First-principles data

Formula	Symmetry	System	Theory	Remark	Result
La2Cu3AuAl4	P-4m2, #115	-	r²SCAN	-	average Bader charge of La 1.49 e; average Bader charge of Cu -1.65 e; average Bader charge of Au -2.16 e; average Bader charge of Al 1.03 e
FeCo2Pt6	C2/m	-	r²SCAN	-	DOS(EF) 0.67 per eV per atom
Mg2CuGa8	P4/mmm, #123	-	r²SCAN	-	hyperbolic spectral bandwidth Δ(ħω) 0.00 eV; mean imaginary dielectric constant ε₂ due to interband transitions at wavelengths of 800 to 2500 nm 78
AgCuGa2Te2Se2	C2, #5	-	HSE06 + spin-orbit coupling	-	undoped electrical conductivity over relaxation time along the best-conducting direction at 600 K 9.2e-05 ×10¹⁸ per Ω m s; undoped electrical conductivity over relaxation time along the best-conducting direction at 900 K 0.0057 ×10¹⁸ per Ω m s; electrical conductivity divided by relaxation time (undoped, second-best conducting axis, 600 K) 8.3e-05 ×10¹⁸ per Ω m s; electrical conductivity divided by relaxation time (undoped, second-best conducting axis, 900 K) 0.0052 ×10¹⁸ per Ω m s; undoped conductivity-to-relaxation-time ratio in the third most conductive principal direction at 600 K 7.4e-05 ×10¹⁸ per Ω m s; undoped conductivity-to-relaxation-time ratio in the third most conductive principal direction at 900 K 0.0047 ×10¹⁸ per Ω m s
CaMoSe4	I41/a, #88	in the unit cell of SrMoSe4	r²SCAN	without LO-TO splitting	highest Γ-point phonon frequency 338 cm⁻¹
Mg3Fe4Mo6O24	P-1, #2	-	r²SCAN+U	-	E_above_hull 75 meV/atom; mass per unit volume 4.31 g/cm^3
Au2MnIn	Fm-3m, #225	-	r²SCAN	-	first-neighbor distance r(Au–In) 2.86 angstrom; first-neighbor distance r(Au–Mn) 2.86 angstrom
LiTlThTe3	Cmcm, #63	-	r²SCAN+rVV10	-	average Bader charge of Li 0.87 e; average Bader charge of Tl 0.55 e; average Bader charge of Th 2.03 e; average Bader charge of Te -1.15 e
Zr6CuIn2	P-62m	-	r²SCAN	-	interband ε2 at 0.5 eV 45; interband ε2 at 0.75 eV 30; interband ε2 at 1 eV 19; interband ε2 at 1.25 eV 21; interband ε2 at 1.5 eV 25; interband ε2 at 2 eV 17
Ca2PtZn2	C2/c, #15	-	r²SCAN	-	single-crystal elastic constant C11 77.2 GPa; single-crystal elastic constant C12 22.5 GPa; single-crystal elastic constant C13 58.3 GPa; single-crystal elastic constant C22 73.5 GPa; single-crystal elastic constant C23 46.4 GPa; single-crystal elastic constant C33 75.1 GPa
CsGaP2	P212121, #19	-	r²SCAN	-	elastic shear modulus 21 GPa; Young modulus 52 GPa
AlCr4Se8	F-43m	-	r²SCAN	-	DOS(EF) 0.68 per eV per atom
CaSnSeS	Pmm2, #25	-	r²SCAN+rVV10	-	elastic shear modulus 28.2 GPa; Young modulus 70.9 GPa; Poisson's ratio ν 0.26; mass per unit volume 4.43 g/cm^3; bulk modulus −V(∂P/∂V) 48.3 GPa; universal anisotropy index A^U 1.4
NbRuAu	Cmcm, #63	-	r²SCAN	-	N(EF) including spin-orbit coupling 0.43 per eV per atom
ScRh3In2	Cmmm	-	r²SCAN	-	⟨V_Bader⟩(Sc) 9.8 Å^3; ⟨V_Bader⟩(Rh) 19.2 Å^3; ⟨V_Bader⟩(In) 15.4 Å^3
AlB5P5As	Pm	-	GGA-PBEsol	without LO-TO splitting	highest Γ-point phonon frequency 753 cm⁻¹